| crystal | space group | case | method | remark | calculated band gap [eV] | experimental value |
|---|---|---|---|---|---|---|
| rhombohedral YZnNS | R$\bar{3}$m, no. 166 | - | DD-RSH-CAM | - | 2.12 | - |
| monoclinic C$_5$H$_7$FO$_4$ | P2$_1$/c, no. 14 | - | HSE06 hybrid DFT | - | 6.62 | - |
| trigonal MgGeSe$_2$ | P$\bar{3}$m1, no. 164 | - | SCAN | - | 1.07 | - |
| monoclinic TaBr$_5$ | C2/m, no. 12 | - | r²SCAN+rVV10 | - | 2.20 | - |
| ScCl2Br | C2/m | - | optB88-vdW | - | 2.98 | - |
| Rb4PrAc3O8 | R-3m | - | r2SCAN meta-GGA | 4f levels left out | 3.50 | - |
| monoclinic Ti$_2$Pt$_2$S$_3$Se$_5$ | Pm, no. 6 | uniaxially strained by +2.25% along [001] | HSE06+D3(BJ) | doubtful | 0.24 | - |
| cubic Cs$_2$PbCuF$_6$ | Fm$\bar{3}$m, no. 225 | - | HSE06 hybrid DFT | - | 3.14 | - |
| orthorhombic NbRu$_5$ | Cmmm, no. 65 | - | r2SCAN meta-GGA | - | 0.00 | - |
| monoclinic Ba$_6$BiB$_3$S$_{12}$ | P2$_1$/c, no. 14 | structure relaxed with r2SCAN+rVV10 | HSE06 hybrid DFT | - | 3.47 | - |
| hexagonal MoCu$_3$ | P6$_3$/mmc, no. 194 | at the lattice parameters of MoIr$_3$ | HSE06 hybrid DFT | - | 0.00 | - |
| rhombohedral ZnIn$_2$S$_4$ | R3m, no. 160 | - | HSE06 hybrid DFT | - | 1.08 | ZnIn2S4 (phase not stated): band gap = 2.3 eV |
| LuVO4 | Cmcm | - | HSE06 hybrid DFT | - | 4.86 | LuVO4 (I41/amd): band gap = 3.8 eV (single crystal) |
| monoclinic TiZn$_2$Al$_5$ | C2/m, no. 12 | +2% biaxial strain in (010), no Poisson relaxation | r2SCAN meta-GGA | - | 0.00 | - |
| 3R-WS$_2$ | R3m, no. 160 | uniaxially strained by -1.6% along [1$\bar{1}$00] | HSE06+D3 | - | 1.75 | unstrained WS2 (3R, R3m): optical gap = 2.07 eV |
| KYSiS4 | P21 | - | HSE06 hybrid DFT | - | 3.93 | - |
| orthorhombic CrFe$_5$Pt$_6$ | Cmmm, no. 65 | - | r2SCAN meta-GGA | - | 0.00 | - |
| monoclinic CaYBiSe$_4$ | P2/m, no. 10 | - | HSE06 hybrid DFT | - | 1.68 | - |
| NbRuRhSn | I-4m2 | - | r2SCAN meta-GGA | - | 0.00 | - |
| Li2Tl2ThS4 | C2/m | - | HSE06 hybrid DFT | - | 2.63 | - |
| Cd2Sn2As2PSb | C2 | - | HSE06 hybrid DFT | - | 0.35 | - |
| tetragonal SrMg$_2$SnSi | I4mm, no. 107 | - | DFT-LDA | - | 0.00 | - |
| trigonal MgHg$_2$Zn$_3$S$_6$ | P3m1, no. 156 | - | evGW0@r²SCAN | - | 1.94 | - |
| PbCl2-type BaBr$_2$ | - | - | HSE06 hybrid DFT | - | 5.34 | - |
| NpH3F9 | Cc | - | r²SCAN+rVV10 | - | 2.33 | - |
| tetragonal Ba$_2$FeO$_3$F | P4/nmm, no. 129 | - | HSE06 hybrid DFT | - | 3.81 | - |
| SrCaS2O8 | R-3 | -1.6% uniaxial strain along [0001] | HSE06 hybrid DFT | - | 8.12 | - |
| Ga5P2As2Sb | R3m | at 3 GPa | LAK | - | 0.57 | - |
| monoclinic LiYO$_2$ | - | - | GW (G₀W₀@r²SCAN) | - | 6.54 | - |
| BaLuO6Br | P312 | on the lattice of BaLuO6I | TASK | - | 2.01 | - |
| zinc-blende BAs | - | - | optB86b-vdW | - | 1.22 | band gap = 1.82 eV (zincblende) |
| monoclinic CsPbFe$_2$Br$_8$ | Cm, no. 8 | - | HSE06 hybrid DFT | - | 1.90 | - |